Simulation summary

When Ag$_3$Cu$_2$NiSn$_2$ (Pm) is calculated with PET-OMat-S (machine-learned potential), the unit-cell volume is 133.5 Å³ and the number of atoms in the cell is 8. When Hf$_2$TaGe$_4$Si$_2$ (C222) is calculated with rev-vdW-DF2, the conventional cell volume (18 atoms) is 304.2 Å³.